DFT results

Na4LuC3O9F (No. 9); HSE06; computed Eg: 6.59 eV
W3Ir on amorphous HfSiO4; r2SCAN with HSE06 band edges (remark: a learned potential made the glass; doubtful); p-type barrier height: 4.331 eV
ScLaSe3 (No. 62), tungsten at the lanthanum position (W_La); the study of a defect in HSE06 (with r2SCAN's lattice and size correction); EC − ED (HSE06): 0.53 eV; deepest defect level from the nearest band edge (HSE06): 0.04 eV
Pt5IrHf2 (No. 55); r2SCAN; Hf–Ir nearest-neighbor distance: 2.79 Å; Hf–Pt nearest-neighbor distance: 2.79 Å; smallest platinum–platinum separation d_min: 2.81 Å
a-Be2Y2O5/GaN; dielectric-dependent PBE0 (remark: a learned potential made the glass); computed Eg of the dielectric: 6.579 eV
TaIr3/AlN(000-1); r2SCAN; interface energy E_int: 2.69 J/m2
Sc2PTe2, chlorine at the tellurium position (Cl_Te) in a sheet, dopant: Cl, 4.17%; r2SCAN; height difference Δz between the highest and lowest atoms: 6.964 Å; mean distance between the dopant and its 3 nearest neighbours: 2.583 Å; areal strain based on area per atom: 0.573 %
PdYCeSe3 (No. 63); r2SCAN; Vzz at the Y nucleus: -1.62 ×10²¹ V/m²; EFG asymmetry parameter η at the Y site: 0.99
AgSnO5P (No. 15), missing silver atom (v_Ag); r2SCAN with HSE06 band edges (remark: further charges may be stable); ZPL energy for electron capture by the 0 charge state: 1.91 eV; reorganization energy for electron capture by the q = 0 defect: 0.97 eV; mean energy of the phonons coupled to electron capture by a center of charge 0: 63 meV; HR factor S, lower limit (e⁻ capture, charge state 0): 15.4; classical barrier for nonradiative electron capture in the 0 charge state: 0.23 eV; PL peak position for radiative electron capture by the 0 charge state: 0.94 eV
ε-Al8Fe5, isolated Ga impurity; r2SCAN (remark: it replaces Al); ΔH_soln (at solute saturation): 0.07 eV; volume change: 0.1 Å³ per solute atom
In2AlN3 (Cmc21), temperature: 300; HSE06; lattice thermal conductivity along the c axis at 300 K (BTE, HSE06): 56.32 W/(m K)
Ba8MgAu4 (C2/m); r2SCAN; smallest gold–gold separation d_min: 3.20 Å; Ba–Au nearest-neighbor distance: 3.25 Å; Ba–Mg nearest-neighbor distance: 3.89 Å
Rh2CaSi (No. 194); r2SCAN; Vzz at the Rh nucleus: -8.68 ×10²¹ V/m²; EFG asymmetry parameter η at the Rh site: 0.98
CuCNSe (No. 186); PET-OMat-S (machine-learned potential); C44: 9.61 GPa; Hill-averaged Poisson ratio: 0.335; polycrystalline P-wave velocity: 4.208 km/s; aggregate shear-wave velocity VS: 2.098 km/s; ΘD (elastic): 257.3 K
ordered Mg0.5Cd0.5Te (No. 115), missing tellurium atom (v_Te); DD-RSH-CAM (remark: further charges may be stable); (0/2+) defect level above the top of the valence band: 1.49 eV; (0/2+) defect level below the bottom of the conduction band: 1.41 eV; (2−/0) defect level above the top of the valence band: 2.58 eV; (2−/0) defect level below the bottom of the conduction band: 0.32 eV
ZrMnSe4 (No. 12), calculated at 600 K; r2SCAN+rVV10 (remark: metallic, and in good metals electrons carry most of the heat; the lattice part leaves out scattering by electrons, so may be too high); a-axis phonon thermal conductivity κph: 0.93 W/(m K); κL,b: 3.4 W/(m K); lattice thermal conductivity along [001]: 2.1 W/(m K)
(201) Ca2GeB2O7 surface (No. 113), O-terminated, with O, O and B beneath; r2SCAN; surface relaxation Δz of the outer O atoms (relative to the slab center, outward positive): -0.14 Å
Al2Se3 (No. 9); r2SCAN+rVV10; F_vib including zero-point energy at 50 K: 39 meV atom⁻¹; F_vib including zero-point energy at 100 K: 35 meV atom⁻¹; F_vib including zero-point energy at 200 K: 18 meV atom⁻¹; F_vib including zero-point energy at 298 K: -10 meV atom⁻¹; F_vib including zero-point energy at 600 K: -135 meV atom⁻¹; F_vib including zero-point energy at 1000 K: -360 meV atom⁻¹
(100) RhSr8Si2O14 surface (No. 5), O-terminated, with O and Sr beneath; r2SCAN; site-projected magnetic moment of the outermost Rh atoms: 0.53 Bohr magnetons
Zr4BN3 (Pm-3m), (100) surface; RPBE; RPBE Ead(CO): -1.223 eV
(110) Ir4RuY5 surface (No. 123), 4.8 Å thick film; r2SCAN+SOC (remark: doubtful); density of states N(E) averaged over approximately EF ± 0.2 eV: 0.503 states/eV per atom
WMgO4 (No. 60); r2SCAN; frequency of the most intense IR-active phonon: 751 cm-1; infrared intensity IIR of the strongest IR-active phonon: 902 km/mol; ΣI_IR: 5928 km/mol; highest polar longitudinal optical phonon frequency: 894 cm-1
Zn4RhY (No. 216); r2SCAN; energy above hull (E_hull): 0.0 meV atom⁻¹; atomisation energy per atom: 3.09 eV per atom; crystal density: 8.13 g/cm3
Ga2Se3O12 (No. 148); r2SCAN; Se–O nearest-neighbor distance: 1.63 Å; Ga–O nearest-neighbor distance: 1.96 Å
Ga2SrGe2 (No. 164); r2SCAN; density of states at the Fermi level: 0.14 per eV per atom
CuMnLaP2 (No. 119); r2SCAN; Vzz at the P nucleus: -1.97 ×10²¹ V/m²; EFG asymmetry parameter η at the P site: 0.18
GeRu2O7 (No. 20); r2SCAN+rVV10; site magnetic moment (max.): 1.05 Bohr magnetons; net magnetization: 0.00 T
La2Cu4AgAl3 (P-4m2); r2SCAN; optical reflectivity R at 450 nm: 52 %; optical reflectivity R at 550 nm: 55 %; optical reflectivity R at 633 nm: 61 %; optical reflectivity R at 650 nm: 62 %
(0001) ZnNiSr2 surface (No. 160); RPA, on RPBE's structures; adsorption energy of CO in the random phase approximation: -0.33 eV
Sc6RuIr5 (Cmmm); r2SCAN; formation energy per atom: -1.06 eV per atom
Zn2Ni3La (No. 191); r2SCAN; crystal density: 8.099 g/cm3; avg. NN distance rNN: 2.540 Å; a: 5.250 Å; cell length c: 3.828 Å; mean Ni-site bond distance (CN = 8): 2.533 Å
Sc0.25Ti0.75Pd2In (Fm-3m), random alloy; r2SCAN; mixing energy: -2.5 meV atom⁻¹; mixing enthalpy interaction parameter: -0.053 eV per shared site; crystal density: 9.35 g/cm3; relative volume deviation from Vegard's law: 0.0 %